Computed values

| Formula | Symmetry | Theory | Result |
|---|---|---|---|
| tetragonal CdZnTe2 | I-42d, No. 122 | HSEsol | volume of the conventional unit cell 492.6 Å³; number of formula units Z 4; volume per atom 30.79 Å³ |
| Nb2VRu3 | P4/mmm | r²SCAN | volume of the conventional unit cell (6 atoms) 89.76 Å³; volume per atom 14.96 Å³ |
| tetragonal Ba2Sc8Ni7Sb8S2 | P-4m2, No. 115 | GGA-PBEsol | volume of the conventional unit cell 555.1 Å³; number of atoms in the cell 27; volume per atom 20.56 Å³ |
| orthorhombic LuNiGa | Pnma, No. 62 | GGA-PBE | volume of the conventional unit cell (Z = 4) 205.6 Å³ |
| hexagonal molybdenum phosphide (MoP) | P-6m2, No. 187 | GGA-PBE | volume of the conventional unit cell (Z = 1) 29.01 Å³ |
| rhombohedral zinc hexafluorotitanate (ZnTiF6) | R-3, No. 148 | r2SCAN+U+rVV10 | volume of the conventional unit cell (hexagonal axes) 292.3 Å³; number of atoms in the cell 24 |
| tetragonal Ba4Ge3O10 | I4/mmm, No. 139 | r²SCAN | volume of the conventional unit cell (34 atoms) 448.2 Å³ |
| SrNb3C6 | R3m | GGA-PBE | volume of the conventional unit cell (hexagonal axes) 383.2 Å³; number of formula units Z 3 |
| orthorhombic Sn2GeSi | I2_12_12_1, No. 24 | r²SCAN | volume of the conventional unit cell 443.9 Å³; number of formula units Z 4 |
| C15 NbCo2 | Fd-3m, No. 227 | PET-OMATPES (a learned potential that was trained on r2SCAN), at its own relaxed structure and not DFT's | volume of the conventional unit cell 314.2 Å³; number of formula units Z 8 |
| beta-MoNi4 | - | r2SCAN+rVV10 | volume of the conventional unit cell 112.2 Å³; number of atoms in the cell 10; volume per atom 11.22 Å³ |
| wurtzite cuprous iodide | - | PBE+D3 | volume of the conventional unit cell 111.9 Å³; number of atoms in the cell 4 |